Ti4Hf4CN7 [Amm2], at 10 GPa by PBEsol => lattice constant a 4.331 Å, lattice constant b 8.666 Å, lattice constant c 8.668 Å, density 10.37 g/cm³, mean distance to the nearest neighbour 2.130 Å, shortest distance from Hf to its first shell of neighbours 2.139 Å
Ruddlesden-Popper Sr2ZrO4 [I4/mmm] by PBEsol => lattice constant a 4.105 Å, lattice constant c 12.65 Å, density 5.149 g/cm³, mean distance to the nearest neighbour 2.156 Å, shortest distance from O to its first shell of neighbours 2.053 Å, longest distance from O to its first shell of neighbours 2.370 Å
Al2InSbSr [P3m1] by PBEsol => lattice constant a 4.511 Å, lattice constant c 7.807 Å, density 4.564 g/cm³, mean distance to the nearest neighbour 2.826 Å, mean distance from In to its 4 nearest neighbours 2.696 Å
Al2PSb [P-4m2], ε_[110] = +2.4%, uniaxial by PBEsol => lattice constant a 4.140 Å, lattice constant c 5.779 Å, density 3.466 g/cm³, mean distance to the nearest neighbour 2.481 Å, shortest distance from P to its first shell of neighbours 2.433 Å, longest distance from P to its first shell of neighbours 2.433 Å
rock-salt AsSc [Fm-3m] by PBEsol => lattice constant a 5.411 Å, density 5.027 g/cm³, mean distance to the nearest neighbour 2.705 Å [experimental value: a = 5.49 Å (rock-salt)]
Mg2CdZnO4 [P4mm], Ga substituting for Cd, 1 in 4 by PBE => lattice constant a 3.025 Å, lattice constant c 9.729 Å, mean distance from the doped site to its 6 nearest neighbours 2.137 Å, change in volume per atom 0.886 %
GaN, (0001) in-plane biaxial strain of -1% by PBEsol => lattice constant a 3.151 Å, lattice constant c 5.212 Å, density 6.205 g/cm³, mean distance to the nearest neighbour 1.934 Å, shortest distance from Ga to its first shell of neighbours 1.934 Å, longest distance from Ga to its first shell of neighbours 1.949 Å [experimental value: GaN (wurtzite, P63mc): a = 3.189, c = 5.186 Å (single crystal, 5e+19 carriers per cm³, 298 K, high-pressure grown platelets); unstrained GaN (wurtzite, P63mc): density 6.1 g/cm³ (300 K)]
GeSi2Sn [Pmm2], (001) in-plane biaxial strain of +2.25% by PBEsol => lattice constant a 4.143 Å, lattice constant b 4.166 Å, lattice constant c 5.668 Å, density 4.201 g/cm³, mean distance to the nearest neighbour 2.470 Å, shortest distance from Ge to its first shell of neighbours 2.455 Å